NaInO2 (sodium indate) (space group R-3m) by PET-OMAD-S (machine-learned potential) → unit cell volume (hexagonal axes) 149.7 Å³, number of atoms in the cell 12